r2SCAN + SOC gives conduction electrons in Bi<sub>2</sub>O<sub>2</sub>S in P-3m1, No. 164 a (PF/τ)_max (300 K, abs(S) ≥ 100 μV/K) of 27 ×10¹⁰ W/(m K² s).
r2SCAN + SOC predicts that conduction electrons in antiperovskite Sm<sub>3</sub>TlC (remark: The undoped crystal's own electrons and holes change the coefficient by 10 μV/K or more up to 10²⁰ per cm³ at 300 K, up to 10²¹ at 600 K and up to 10²¹ at 900 K, and the second set's often at heavier doping and lower temperature too. Those values, of which some even have their sign reversed, hang on the overlap, and on giving electrons and holes the same relaxation time. r2SCAN can close a real gap. In the DFT code and without spin-orbit coupling, HSE06 gives these bands no gap) has a (S²σ/τ)_max at T = 300 K of 9.7 ×10¹⁰ W/(m K² s), a (S²σ/τ)_max at T = 600 K of 18 ×10¹⁰ W/(m K² s) and a (S²σ/τ)_max at T = 900 K of 17 ×10¹⁰ W/(m K² s).